AM05 predicts that Sc2HgIn (Fm-3m, cubic) has a unit cell volume (Z = 4) of 343.0 Å³.

DFT (PBEsol) predicts that Nb5VCoAu (Pmm2) has a unit cell volume of 128.3 Å³, a number of formula units Z of 1 and a volume per atom of 16.04 Å³.

DFT (PBEsol) gives TaNb4N5 (R-3m) a unit cell volume (hexagonal axes) of 315.0 Å³ and a number of formula units Z of 3.

r2SCAN+rVV10 gives cubic perovskite KSnCl3 a unit cell volume of 165.5 Å³ and a number of atoms in the cell of 5.

r2SCAN+U gives NaCrVF6 (P312) a unit cell volume of 106.9 Å³ and a number of formula units Z of 1.

HSE06 hybrid DFT predicts that AgAl3Bi2Se2 (P-4m2, tetragonal) has a unit cell volume (Z = 1) of 226.9 Å³.

SevenNet-0 (machine-learned potential) gives MgCdHg2Se4 (I-42m) a unit cell volume of 475.3 Å³ and a number of atoms in the cell of 16.

vdW-DF3-opt2 gives GeTe2O8 (C2/m) a unit cell volume of 281.2 Å³ and a number of atoms in the cell of 22.

r2SCAN meta-GGA gives Mg2NiH6 (I4/mmm) a unit cell volume (18 atoms) of 129.6 Å³.

PET-MAD-S 1.6 (machine-learned potential) gives Ag (Fm-3m, cubic) a unit cell volume of 69.85 Å³ and a number of atoms in the cell of 4.

MACE-MPA-0+D3(BJ) (machine-learned potential) gives ZnSnO3 (R3m, rhombohedral) a unit cell volume (hexagonal axes) of 181.2 Å³ and a number of atoms in the cell of 15.

HSE06 hybrid DFT gives CaMg2CdSe4 (Fmmm, orthorhombic) a unit cell volume of 726.8 Å³ and a number of atoms in the cell of 32.

r2SCAN meta-GGA predicts that BaCr5S8 (C2/m) has a unit cell volume of 516.9 Å³ and a number of atoms in the cell of 28.

PET-OMat-S (machine-learned potential) gives NbWMo2Si8 (Pmmm, orthorhombic) a unit cell volume of 166.8 Å³ and a number of atoms in the cell of 12.

HSE06 hybrid DFT predicts that Pt6AlGe (I-42m, tetragonal) has a unit cell volume of 238.2 Å³ and a number of formula units Z of 2.

r2SCAN+rVV10 gives anti-Ruddlesden-Popper Sr4Sb2O a unit cell volume of 423.8 Å³ and a number of formula units Z of 2.

DFT (PBEsol) gives CoPdB2 (Amm2, orthorhombic) a unit cell volume of 71.13 Å³ and a number of formula units Z of 2.

HSE06 hybrid DFT gives TiS3 (P21/m, monoclinic) a unit cell volume (8 atoms) of 160.2 Å³.

PBEsol+D3 predicts that delafossite CuAlO2 (R-3m, rhombohedral) has a unit cell volume (hexagonal axes, Z = 3) of 117.1 Å³.

MS-PBEl gives Hf3Rh2Cu (P4/mmm, tetragonal) a unit cell volume of 101.1 Å³, a number of atoms in the cell of 6 and a volume per atom of 16.86 Å³.

DFT (PBE) gives PbSiC2 (R3m) a unit cell volume (hexagonal axes, 12 atoms) of 172.5 Å³ and a volume per atom of 14.37 Å³.

DFT (PBE) predicts that delta2-MoN has a unit cell volume of 40.29 Å³ and a number of formula units Z of 2.

rev-vdW-DF2 gives PbCdTe2 (Amm2, orthorhombic) a unit cell volume of 257.2 Å³, a number of formula units Z of 2 and a volume per atom of 32.15 Å³.

r2SCAN meta-GGA predicts that HfVW2N2 (Amm2, orthorhombic) has a unit cell volume (Z = 2) of 151.3 Å³ and a volume per atom of 12.61 Å³.

r2SCAN meta-GGA gives Ti2NbIr (Ama2, orthorhombic) a unit cell volume (16 atoms) of 256.7 Å³.

DFT (PBEsol) gives Sm4GaSbS9 (Aea2) a unit cell volume of 2648 Å³ and a number of atoms in the cell of 120.

r2SCAN+U+rVV10 predicts that Ni3Ge2O5(OH)4 (P31m, trigonal) has a unit cell volume (Z = 1) of 183.6 Å³ and a volume per atom of 10.20 Å³.

DFT (PBEsol) predicts that wolframite-type ScNbO4 has a unit cell volume (12 atoms) of 138.4 Å³.

r2SCAN meta-GGA gives Ca2Lu3N4 (R-3m, rhombohedral) a unit cell volume (hexagonal axes, Z = 3) of 443.6 Å³ and a volume per atom of 16.43 Å³.

DFT-LDA predicts that Nb3IrPt2 (P4/mmm, tetragonal) has a unit cell volume (6 atoms) of 93.11 Å³ and a volume per atom of 15.52 Å³.

DFT (PBEsol) predicts that La3SnN (Pm-3m) has a unit cell volume of 128.1 Å³ and a number of formula units Z of 1.

DFT (PBEsol) gives RhCu (P4/nmm, tetragonal) a unit cell volume of 50.24 Å³ and a number of formula units Z of 2.